Computed values

With r2SCAN, we obtain for monoclinic Sc6Se2S3 (space group C2/m, no. 12) a selenium electric field gradient (Vzz) of 0.22 ×10²¹ V/m² and a Se quadrupolar asymmetry parameter ηQ of 0.76. With rVV10, we obtain for the point defect P_O in monoclinic molybdenum oxytrichloride (space group C2, no. 5) (sublattice concentration 1/6) a net magnetic moment of the simulation cell (spin only) of 5 μB. With PBEsol, we obtain for Hf7SnO16 (space group I-4m2) (remark: without LO-TO splitting) a highest Γ-point phonon frequency of 725 1/cm. With r2SCAN, we obtain for tetragonal Nb8PdSi2Sb4 (space group I-42m, no. 121) a reflectivity (450 nm) of 49 %, a reflectivity (550 nm) of 53 %, a reflectivity (633 nm) of 54 % and a reflectivity (650 nm) of 54 %. With r2SCAN, we obtain for Hg4Se3S (space group Amm2) (at 4 GPa) a softest optical mode frequency at q = 0 (negative if unstable) of -30.03 1/cm. Calculations on cubic Laves phase PrFe2 with r2SCAN yield an average volume per atom of 18 Å³ per atom. Calculations on YZr3Co8 (space group R3m) with r2SCAN yield a N(EF) of 0.57 per eV per atom. With r2SCAN, we obtain for orthorhombic Sc2TiIn3 (space group Cmmm, no. 65) a Sc 3d orbital occupancy per atom of 1.9, a scandium 3d band centre (filled states only, Fermi level at zero) of -1.46 eV, a Ti 3d orbital occupancy per atom of 2.9, a titanium 3d band centre (filled states only, Fermi level at zero) of -1.43 eV, an In 5s orbital occupancy per atom of 1.1 and an indium 5s band centre (filled states only, Fermi level at zero) of -6.04 eV. Calculations on Y2HfNiCu2Al3 (space group Amm2) with r2SCAN (remark: metallic, and in good metals electrons carry most of the heat) yield a Wiedemann–Franz electronic thermal conductivity at 300 K of 15 W/mK, a bulk modulus divided by modulus of rigidity of 2.13, a speed of longitudinal sound waves of 5.09 km s⁻¹, a S-wave velocity VS of 2.73 km s⁻¹, a Debye sound velocity vD of 3.05 km s⁻¹, a Debye temperature of 348 K and a minimum phonon thermal conductivity of 0.86 W/mK. Calculations on tetragonal Cs2AuCdI (space group P4/nmm, no. 129) (under an applied pressure of 4 GPa) with HSE06 (remark: without LO-TO splitting) yield a highest Γ-point phonon frequency of 119 1/cm. Calculations on orthorhombic Sn2Si2CGe3 (space group Amm2, no. 38) (under an applied pressure of 6 GPa) with r2SCAN yield a softest optical mode frequency at q = 0 (negative if unstable) of 41.85 1/cm. Calculations on orthorhombic Zr2ZnN (space group Cmcm, no. 63) with r2SCAN yield a theoretical density of 6.97 g/cc, an energy relative to competing phases of 27 meV per atom, a cohesive energy of 5.56 eV/atom and a N(EF) of 0.48 per eV per atom. With r2SCAN with HSE06 band edges, we obtain for the Li/AlGaN2(0001) interface (remark: this method failed its lab check) an n-type Schottky barrier height of 0.76 eV and a p-type Schottky barrier height of 3.43 eV. Calculations on a film of Sr2PdO3(001) (Immm) on HfO2(10-1) (P2_1/c) with r2SCAN+rVV10 yield a W_sep of 1.19 J/m^2, a minimum atom–atom distance between film and substrate of 2.04 Å and a potential step due to the interface dipole of -2.21 eV. Calculations on triclinic C10H14N4NiO10 (space group P-1, no. 2) (under an applied pressure of 6 GPa) with HSEsol yield a calculated band gap of 3.6 eV. With r2SCAN, we obtain for tetragonal ordered AlAs0.5P0.5 (space group I-42d, no. 122) an elastic modulus c11 of 127 GPa, an elastic modulus c12 of 61.3 GPa, an elastic modulus c13 of 61.5 GPa, an elastic modulus c33 of 127 GPa, an elastic modulus c44 of 62.6 GPa and an elastic modulus c66 of 62.4 GPa. Calculations on tetragonal CaMg2MnS4 (space group I4/mmm, no. 139) with r2SCAN yield a bulk modulus divided by modulus of rigidity of 1.53, a speed of longitudinal sound waves of 6.85 km s⁻¹, a S-wave velocity VS of 4.05 km s⁻¹, a Debye sound velocity vD of 4.48 km s⁻¹, a Debye temperature of 500 K and a minimum phonon thermal conductivity of 1.2 W/mK. With r2SCAN, we obtain for trigonal Mg4Nb2O9 (space group P-3c1, no. 165) a me* in the ab plane of 2.0 m_e and an electron effective mass along the c axis of 1.3 m_e. With PBEsol, we obtain for tetragonal Ti2VNi (space group P4/mmm, no. 123) an average volume per atom of 14 Å³ per atom. With r2SCAN, we obtain for KO2 (space group C2/c) a K 3p orbital occupancy per atom of 6.0, an occupied K 3p band centre relative to the VBM of -13.13 eV, an O 2p orbital occupancy per atom of 4.2 and an occupied O 2p band centre relative to the VBM of -4.18 eV. With r2SCAN+rVV10 shifted to the HSE06 gap, we obtain for triclinic C12H14Cl2N2OS (space group P-1, no. 2) a direct absorption onset at α = 1 μm⁻¹ of 3.85 eV, a calculated absorption onset relative to the band gap of 0.00 eV, a direct absorption onset at α = 10 μm⁻¹ of 4.05 eV, a direct optical absorption coefficient α at λ = 589 nm of 0.00 per μm and a η_max of an ideal 0.5 μm thick solar cell (direct transitions only) of 0.1 %. With r2SCAN+U, we obtain for rhombohedral MgNiO2 (space group R-3m, no. 166) a vibrational free energy at 50 K of 68 meV per atom, a vibrational free energy at 100 K of 67 meV per atom, a vibrational free energy at 200 K of 61 meV per atom, a vibrational free energy at 298 K of 48 meV per atom, a vibrational free energy at 600 K of -27 meV per atom and a vibrational free energy at 1000 K of -183 meV per atom. With PBEsol, we obtain for trigonal ordered Ba0.5Ca0.5CuGa (space group P-3m1, no. 164) a softest optical mode frequency at q = 0 (negative if unstable) of 60.16 1/cm. With PET-OMat-S (machine-learned potential), we obtain for rhombohedral CoIr3Sb4Te4 (space group R3, no. 146) ((0001) biaxial strain, ε = -2.4%) a strain energy per atom of 19.55 meV per atom and a mean biaxial stress (tension positive) of -6.008 GPa.